DFT results

Task: estimate the a learned potential, on slabs that it relaxed and DFT didn't result for L10 silver antimony telluride (face: (0 0 1)).
Answer: mean surface energy γ of the equilibrium morphology (slabs relaxed by ML force field, not by DFT) 0.40 J/m2, Wulff area fraction of the main facet family from slabs relaxed with a machine-learning potential but not with DFT 24 %, flatness of the Wulff polyhedron based on surface slabs relaxed only with a machine-learned force field 1.12, elongation of the Wulff construction from slabs optimized with a machine learning interatomic potential but not with DFT 1, equilibrium morphology sphericity (slabs optimised by ML potential, not by DFT) 0.95 and Wulff area fraction of {001} from slabs relaxed with a machine-learned potential and not with DFT 24 %

Task: estimate the r2SCAN+rVV10 result for trigonal PbB<sub>2</sub>O<sub>3</sub>F<sub>2</sub> (#157).
Answer: shear modulus G 65.1 GPa and Young's modulus 155 GPa

Q: What does PBEsol give for trigonal ordered Ga<sub>0.5</sub>Al<sub>0.5</sub>P (#156) (+1% uniaxial strain along [0001])?
A: The B<sub>0</sub> is 83 GPa.

Task: estimate the r2SCAN result for rhombohedral TiTaMoB<sub>7</sub> (#166).
Answer: magnetic moment 0.00 μ_B/atom